r²SCAN gives neutral interstitial Ca (Caᵢ) in Ca6 Ga1 Mg1 (I4/mmm, No. 139) (32-site supercell, all Δμ = 0 relative to the elemental phases) (remark: doubtful: a label or description may not fit the structure that was computed) an E_form of 0.99 eV.